Computed values

| crystal | symmetry | method | result |
|---|---|---|---|
| AlAu₈ | I4/mmm, tetragonal | r2SCAN | energy above the ground-state hull 28 meV/atom; cohesive energy per atom 3.53 eV atom⁻¹; D(E_F) 0.29 per eV per atom; bare Sommerfeld coefficient 6.12 mJ/(mol K²); crystallographic density D_x 17.18 g cm⁻³; heat of formation with spin-orbit effects included -0.096 eV atom⁻¹ |
| B₆Fe₂₁Mn₂ | Fm3̄m, cubic | r2SCAN | energy above the ground-state hull 52 meV/atom; cohesive energy per atom 5.00 eV atom⁻¹; D(E_F) 0.69 per eV per atom; bare Sommerfeld coefficient 47.3 mJ/(mol K²); crystallographic density D_x 7.35 g cm⁻³ |
| As₂GaSc₆ | P6̄2m, hexagonal | r2SCAN | energy above the ground-state hull 21 meV/atom; cohesive energy per atom 4.55 eV atom⁻¹; D(E_F) 0.52 per eV per atom; bare Sommerfeld coefficient 11.07 mJ/(mol K²); crystallographic density D_x 4.37 g cm⁻³ |
| Al₆Cu₅Zr₃ | Pmmn, orthorhombic | r2SCAN | energy above the ground-state hull 50 meV/atom; cohesive energy per atom 4.57 eV atom⁻¹; D(E_F) 0.54 per eV per atom; bare Sommerfeld coefficient 17.8 mJ/(mol K²); crystallographic density D_x 5.76 g cm⁻³ |
| BIr₃Mg | P6̄2m, hexagonal | r2SCAN | energy above the ground-state hull 10 meV/atom; cohesive energy per atom 6.24 eV atom⁻¹; D(E_F) 0.55 per eV per atom; bare Sommerfeld coefficient 6.50 mJ/(mol K²); crystallographic density D_x 15.19 g cm⁻³; heat of formation with spin-orbit effects included -0.383 eV atom⁻¹ |
| NiTiZr₄ | P4/mcc, tetragonal | r2SCAN | energy above the ground-state hull 121 meV/atom; cohesive energy per atom 5.39 eV atom⁻¹; D(E_F) 1.38 per eV per atom; bare Sommerfeld coefficient 19.44 mJ/(mol K²); crystallographic density D_x 6.46 g cm⁻³ |
| Au₂Cu₂Zn₇ | C2/m, monoclinic | r2SCAN | energy above the ground-state hull 13 meV/atom; cohesive energy per atom 2.42 eV atom⁻¹; D(E_F) 0.20 per eV per atom; bare Sommerfeld coefficient 5.2 mJ/(mol K²); crystallographic density D_x 10.22 g cm⁻³; heat of formation with spin-orbit effects included -0.159 eV atom⁻¹ |
| Nb4W5 | I4/mmm | r2SCAN | energy above the ground-state hull 19 meV/atom; cohesive energy per atom 7.33 eV atom⁻¹; D(E_F) 0.52 per eV per atom; bare Sommerfeld coefficient 11.07 mJ/(mol K²); crystallographic density D_x 14.28 g cm⁻³; heat of formation with spin-orbit effects included -0.031 eV atom⁻¹ |
| Mo3MnB3 | Cmcm | r2SCAN | energy above the ground-state hull 53 meV/atom; cohesive energy per atom 5.98 eV atom⁻¹; D(E_F) 0.41 per eV per atom; bare Sommerfeld coefficient 6.72 mJ/(mol K²); crystallographic density D_x 8.51 g cm⁻³ |
| Mo₈Nb₂V | P1, triclinic | r2SCAN | energy above the ground-state hull 32 meV/atom; cohesive energy per atom 5.76 eV atom⁻¹; D(E_F) 0.50 per eV per atom; bare Sommerfeld coefficient 13.0 mJ/(mol K²); crystallographic density D_x 9.60 g cm⁻³ |
| NiRhV₂ | I4/mmm, tetragonal | r2SCAN | energy above the ground-state hull 38 meV/atom; cohesive energy per atom 5.17 eV atom⁻¹; D(E_F) 0.91 per eV per atom; bare Sommerfeld coefficient 8.56 mJ/(mol K²); crystallographic density D_x 8.75 g cm⁻³ |
| BaGe₂PdPt | I4̄m2, tetragonal | r2SCAN | energy above the ground-state hull 42 meV/atom; cohesive energy per atom 4.66 eV atom⁻¹; D(E_F) 0.53 per eV per atom; bare Sommerfeld coefficient 6.20 mJ/(mol K²); crystallographic density D_x 8.67 g cm⁻³; heat of formation with spin-orbit effects included -0.730 eV atom⁻¹ |
| Ta2VRh | P4/mmm | r2SCAN | energy above the ground-state hull 36 meV/atom; cohesive energy per atom 6.84 eV atom⁻¹; D(E_F) 0.78 per eV per atom; bare Sommerfeld coefficient 7.36 mJ/(mol K²); crystallographic density D_x 13.68 g cm⁻³; heat of formation with spin-orbit effects included -0.337 eV atom⁻¹ |
| LaRhC2 | Amm2 | r2SCAN | energy above the ground-state hull 22 meV/atom; cohesive energy per atom 6.58 eV atom⁻¹; D(E_F) 0.15 per eV per atom; bare Sommerfeld coefficient 1.40 mJ/(mol K²); crystallographic density D_x 7.33 g cm⁻³ |
| Al₄BPt | I4₁/amd, tetragonal | r2SCAN | energy above the ground-state hull 19 meV/atom; cohesive energy per atom 4.86 eV atom⁻¹; D(E_F) 0.31 per eV per atom; bare Sommerfeld coefficient 4.44 mJ/(mol K²); crystallographic density D_x 5.74 g cm⁻³; heat of formation with spin-orbit effects included -0.487 eV atom⁻¹ |
| AlPd₅Ti₆ | Immm, orthorhombic | r2SCAN | energy above the ground-state hull 42 meV/atom; cohesive energy per atom 4.88 eV atom⁻¹; D(E_F) 0.78 per eV per atom; bare Sommerfeld coefficient 22.1 mJ/(mol K²); crystallographic density D_x 7.54 g cm⁻³ |